## Zr3Co2IrGa3 (space group P-62m)
r²SCAN results
antiferromagnetic ordering temperature: 312 K
mean-field ordering temperature: 434 K
TCW: 165 K
bandwidth of the spin-wave dispersion: 282 meV
maximum magnon velocity v_max: 73 km/s

## tetragonal FeRh4In3 (space group P4/mmm, no. 123)
r²SCAN results
second-order elastic constant C11: 268 GPa
second-order elastic constant C12: 120 GPa
second-order elastic constant C13: 157 GPa
second-order elastic constant C33: 221 GPa
second-order elastic constant C44: 94.7 GPa
second-order elastic constant C66: 86.0 GPa

## tetragonal CdIn2SnAs4 (space group I-42m, no. 121), p-type carriers
HSE06 + SOC results
maximum power factor divided by relaxation time at 300 K: 7.3 ×10¹⁰ W/(m K² s)
maximum power factor divided by relaxation time at 600 K: 27 ×10¹⁰ W/(m K² s)
maximum power factor divided by relaxation time at 900 K: 52 ×10¹⁰ W/(m K² s)

## Cmcm Hf3AlN(001) on Fddd SrN6(001)
r2SCAN+rVV10 results
shortest nearest-neighbor distance across the interface: 2.03 Å
interface dipole potential step ΔV: -1.26 eV

## cubic Ba3WO6 (space group Fm-3m, no. 225), free carriers (electrons)
r2SCAN + SOC results
thermopower at 300 K for a doping level of 1e+18 cm⁻³: -565 μV K⁻¹
thermopower at 300 K for a doping level of 1e+19 cm⁻³: -368 μV K⁻¹
thermopower at 300 K for a doping level of 1e+20 cm⁻³: -181 μV K⁻¹
thermopower at 300 K for a doping level of 1e+21 cm⁻³: -54 μV K⁻¹

## monoclinic Hf5Cr3Zn4N4 (space group Cm, no. 8)
MACE-MPA-0 (machine-learned potential) results
remark: doubtful: the cell and its end members may not have kept one structure
energy relative to the composition-weighted average of Cr2ZnN and Hf2ZnN in their P63/mmc forms: 19.75 meV atom⁻¹

## monoclinic La3AsO3 (space group C2/m, no. 12)
r²SCAN results
NN La–O separation: 2.32 Å
NN La–As separation: 3.19 Å

## monoclinic K2TlCeCl6 (space group P2_1/c, no. 14)
r2SCAN+U shifted to the HSE06 gap results
589 nm refractive index for polarization 14° off the c-axis: 1.62
index of refraction at 589 nm along a principal axis tilted 19° from a: 1.63
refractive index at 589 nm for light polarized along b: 1.63